Ga<sub>3</sub>CuP<sub>2</sub>Se<sub>2</sub> (space group #115), temperature: 600, carriers: holes, doping: 19
functional: DFT (r2SCAN)
ratio of the best axis's peak power factor with holes at 600 K by AMSET to the worst axis's at that doping: 14.5
peak figure of merit with holes at 600 K for an assumed lattice: 0.78
holes' deformation potential: 1.8 eV
electronic permittivity, as AMSET was given it: 9.4
static permittivity, as AMSET was given it: 11.6
polar phonon's effective energy: 37 meV